[r2SCAN+rVV10 with HSE06 band edges] TiS₃ (titanium sulfide) (space group P2₁/m), Cl at the S position (ClS), site 2e at 0.74 0.25 0.45, in the growth that favours it most (remark: further charges may be stable): formation energy at the VBM for charge state +1 = 0.01 eV, formation energy at the VBM for charge state 0 = 1.01 eV
[r2SCAN with HSE06 band edges] Mg4CdS5 (space group I-4m2), Al on Mg's site, site 4e at 0 0 0.4, in the growth that favours it most: formation energy at the VBM for charge state +1 = -2.32 eV, formation energy at the VBM for charge state 0 = 1.33 eV, formation energy at the VBM for charge state -1 = 5.58 eV